DFT results

With DFT (r2SCAN), we obtain for cubic ordered Hg₀.₂₅Cd₀.₇₅F₂ in Pm3̄m a splitting of the top two valence bands of 0.05 eV.
Calculations on monoclinic ZnBe₂Cl₆ (zinc beryllium chloride) in C2/c with DFT (r2SCAN) yield a splitting of the top two valence bands of 0.00 eV.
With DFT (r2SCAN), we obtain for skutterudite IrP₃ in Im3̄ a splitting of the top two valence bands of 1.67 eV.
With r2SCAN+rVV10, we obtain for rhombohedral Cd₂P₂Se₆ in R3̄ a splitting of the top two valence bands of 0.25 eV.
With DFT (r2SCAN), we obtain for kesterite-type Ag₂ZnGeS₄ a splitting of the top two valence bands of 0.16 eV.
Calculations on monoclinic Sr(BF₄)₂ in C2/m with DFT (r2SCAN) yield a splitting of the top two valence bands of 0.01 eV.
With r2SCAN+rVV10, we obtain for orthorhombic RbLi₂As (rubidium lithium arsenide) in Pmmn a splitting of the top two valence bands of 0.30 eV.
Calculations on rhombohedral Cs-Au-Bi compound Cs₃Au₃Bi₂ in R3̄m with r2SCAN+rVV10 yield a splitting of the top two valence bands of 0.13 eV.
With DFT (r2SCAN), we obtain for triclinic Ge₂As₂O₇ in P1̄ a splitting of the top two valence bands of 0.00 eV.
Calculations on CsGeB3O7 in Pna21 with DFT (r2SCAN) yield a splitting of the top two valence bands of 0.00 eV.
Calculations on CdHF3 in P21/c with DFT (r2SCAN) yield a splitting of the top two valence bands of 0.00 eV.
With r2SCAN+rVV10, we obtain for tetragonal RbPrTe₄ (rubidium praseodymium telluride) in P4/nbm a splitting of the top two valence bands of 0.69 eV.
Calculations on cubic Ca₆Pb₂NH in Fm3̄m with DFT (r2SCAN) yield a splitting of the top two valence bands of 0.00 eV.
Calculations on monoclinic C₁₅H₁₈O₃ in C2 with r2SCAN+rVV10 yield a splitting of the top two valence bands of 0.42 eV.
With DFT (r2SCAN), we obtain for tetragonal CaSnF₄ (calcium tin fluoride) in P4/mmm a splitting of the top two valence bands of 2.88 eV.